Simulation summary

orthorhombic GeS (Cmcm)
functional: rev-vdW-DF2
unit cell volume: 161.4 Å³
number of atoms in the cell: 8

monoclinic Mg$_2$InGe (P2$_1$/m)
functional: r2SCAN
unit cell volume (8 atoms): 171.7 Å³

monoclinic CdZn$_3$STe$_3$ (Cm)
functional: MACE-MPA-0+D3(BJ) (machine-learned potential)
unit cell volume: 444.0 Å³
number of formula units Z: 2
volume per atom: 27.75 Å³

hexagonal ScHf$_3$Nb$_2$ (P$\bar{6}$2m)
functional: MACE-MPA-0 (machine-learned potential)
unit cell volume: 125.6 Å³
number of formula units Z: 1

TaRu3Al2 (P4/mmm)
functional: LDA
unit cell volume: 82.78 Å³
number of formula units Z: 1
volume per atom: 13.80 Å³

tetragonal CaGaN (P4/nmm)
functional: PBEsol
unit cell volume (Z = 2): 93.14 Å³

YTh2GeSi4 (Cmcm)
functional: HSE06
unit cell volume (Z = 4): 665.9 Å³

K6OSe2 (P-3m1)
functional: r2SCAN
unit cell volume: 257.7 Å³
number of formula units Z: 1

trigonal ordered SnS$_{0.5}$Se$_{1.5}$ (P3m1)
functional: rev-vdW-DF2
remark: doubtful: it relaxed to a cell whose proportions differ from the given one's by over 8%
unit cell volume: 146.0 Å³
number of atoms in the cell: 6

rhombohedral BaHoNi$_2$O$_6$ (R3)
functional: r2SCAN
unit cell volume (hexagonal axes): 338.7 Å³
number of formula units Z: 3

orthorhombic ReCoP (Pnma)
functional: CHGNet 0.3.0 (machine-learned potential)
remark: doubtful: it relaxed to a cell whose proportions differ from the given one's by over 8%
unit cell volume (12 atoms): 145.9 Å³
volume per atom: 12.16 Å³

tetragonal KCuO (I4/mmm)
functional: HISS
unit cell volume (24 atoms): 475.0 Å³

C16H4F6P2O2 (P-1)
functional: rVV10
unit cell volume (Z = 1): 353.4 Å³

orthorhombic HfWO$_4$ (Pmn2$_1$)
functional: PET-OMat-S (machine-learned potential)
remark: doubtful: it relaxed to a cell whose proportions differ from the given one's by over 8%
unit cell volume (12 atoms): 150.5 Å³

triclinic C$_{13}$H$_9$Fe$_2$NO$_6$S (P$\bar{1}$)
functional: r²SCAN+rVV10
unit cell volume: 729.6 Å³
number of formula units Z: 2

zavaritskite (BiOF)
functional: r²SCAN+rVV10
unit cell volume: 85.74 Å³
number of atoms in the cell: 6

cubic Cs$_2$TaNbTe$_6$ (Fm$\bar{3}$m)
functional: r2SCAN
unit cell volume: 1371 Å³
number of formula units Z: 4

GaAl3SbAs3 (P3m1)
functional: PBEsol
unit cell volume: 195.4 Å³
number of formula units Z: 1
volume per atom: 24.42 Å³

cubic double perovskite Ba$_2$NaOsO$_6$
functional: PBE
unit cell volume: 585.3 Å³
number of atoms in the cell: 40
volume per atom: 14.63 Å³

monoclinic LaZn$_3$As$_3$ (C2/m)
functional: r2SCAN
unit cell volume: 1250 Å³
number of formula units Z: 8

tetragonal NbW$_5$Mo$_2$ (P4$_2$/mmc)
functional: r2SCAN
unit cell volume (16 atoms): 257.0 Å³

monoclinic LaTa$_5$N$_4$ (C2/m)
functional: r2SCAN
unit cell volume: 546.8 Å³
number of formula units Z: 4
volume per atom: 13.67 Å³

MnAg2 (P4/nmm)
functional: PBEsol
remark: not the ground state
unit cell volume (6 atoms): 92.95 Å³

monoclinic LuIn$_2$Te$_2$S$_2$ (Cm)
functional: PBEsol
unit cell volume: 375.9 Å³
number of formula units Z: 2
volume per atom: 26.85 Å³